formula  space group  system  method  result
trigonal C2 Ga2 Mo3 Ta1  #156  -  r2SCAN meta-GGA  elastic constant (C11) 312 GPa; elastic constant (C12) 100 GPa; elastic constant (C13) 178 GPa; elastic constant (C33) 298 GPa; elastic constant (C44) 146 GPa; elastic constant (C14) -3.8 GPa
rutile-type zinc difluoride  -  V_F  HSE06 hybrid DFT  transition level above valence band (+1/-1) 4.94 eV; transition level below conduction band (+1/-1) 1.21 eV
CaNiP2O7  P-1  -  r2SCAN+U  elastic constant (C24) -8.9 GPa; elastic constant (C25) -1.1 GPa; elastic constant (C26) 19.2 GPa; elastic constant (C34) -14.4 GPa; elastic constant (C35) -10.3 GPa; elastic constant (C36) -15.0 GPa
CsAuHg  Pnma  (100) surface  r2SCAN meta-GGA  surface energy 0.20 J/m2
hexagonal Al1 La3 Mn1 S7  #173  (10-10) facet, S-terminated, with S and La beneath, from the bulk band edges  HSE06 hybrid DFT  surface ionization energy 6.27 eV
cubic GeTe(110)/ZrSiO4(100) heterostructure  -  -  r2SCAN+rVV10 with HSE06 band edges  valence offset (film less substrate) 4.52 eV; conduction offset (film less substrate) -1.69 eV
CaIn2Sb2  P63/mmc  121Sb Mössbauer spectrum  r2SCAN+rVV10  isomer shift against InSb (Sb) 0.88 mm/s; quadrupole coupling (Sb) 3.51 mm/s; field gradient Vzz (Sb) -8.01 ×10²¹ V/m²; field gradient's asymmetry (Sb) 0.00
orthorhombic Hf3 Ti2 Zn1  #65  -  r2SCAN meta-GGA  calculated band gap with spin-orbit coupling 0.00 eV
monoclinic Al2 Ba2 P4 Sr1  #12  -  r2SCAN+rVV10 and r2SCAN  electron Frohlich coupling 0.900; electron polaron binding 28 meV; electron polaron mass 0.43 m_e; hole Frohlich coupling 1.15; hole polaron binding 36 meV; hole polaron mass 0.84 m_e
Mn(H2PO4)2·2H2O  P21/c  -  r2SCAN+U+rVV10 shifted to the HSE06 gap  onset of direct absorption at 1 per μm 6.78 eV; calculated onset above band gap 1.00 eV; onset of direct absorption at 10 per μm 8.53 eV; direct absorption at 589 nm 0.00 per μm; efficiency of an ideal solar cell 0.5 μm thick by direct absorption 0.0 %
SrO2(001)/hexagonal GaN(10-10) heterostructure  -  -  r2SCAN+rVV10 with HSE06 band edges  valence offset (film less substrate) -0.66 eV; conduction offset (film less substrate) 0.84 eV
rhombohedral Ca3 Na3 O8 Re1  #166  -  r2SCAN meta-GGA  electron mass (in the ab plane) 3.3 m_e; electron mass (along c) 7.7 m_e